Sc8Ru2Zn (Imm2) was studied in r²SCAN, where its formation energy relative to the convex hull equals 22 meV atom⁻¹, its atomization energy per atom equals 4.55 eV/atom, its density of states at the Fermi energy equals 0.87 per eV per atom, its bare electronic specific heat coefficient γ equals 22.4 mJ/(mol K²) and its ρ equals 4.61 g/cm³.
L12 Cu3Al (Pm-3m) was studied in r²SCAN, where its formation energy relative to the convex hull equals 11 meV atom⁻¹, its atomization energy per atom equals 4.01 eV/atom, its density of states at the Fermi energy equals 0.28 per eV per atom, its bare electronic specific heat coefficient γ equals 2.68 mJ/(mol K²) and its ρ equals 7.48 g/cm³.
MgPd3B (Cc) was studied in r²SCAN, where its formation energy relative to the convex hull equals 51 meV atom⁻¹, its atomization energy per atom equals 4.53 eV/atom, its density of states at the Fermi energy equals 0.21 per eV per atom, its bare electronic specific heat coefficient γ equals 2.45 mJ/(mol K²) and its ρ equals 8.45 g/cm³.
Ba8Au2Ga (Cm) was studied in r²SCAN, where its formation energy relative to the convex hull equals 79 meV atom⁻¹, its atomization energy per atom equals 2.69 eV/atom, its density of states at the Fermi energy equals 0.90 per eV per atom, its bare electronic specific heat coefficient γ equals 23.4 mJ/(mol K²), its ρ equals 4.87 g/cm³ and its E_form (SOC) equals -0.328 eV/atom.